compound  symmetry  case  functional  ξ_clean (r²SCAN, incl. spin-orbit coupling correction, if any) [nm]  product λ⟨ω²⟩ of EPC constant and mean square phonon frequency in r2SCAN, with any SOC correction [meV²]
Rh5Pt2  C2/m  spin-orbit: if heavy  Eliashberg theory (on r2SCAN's linear response, with PBEsol's spin-orbit correction)  615  168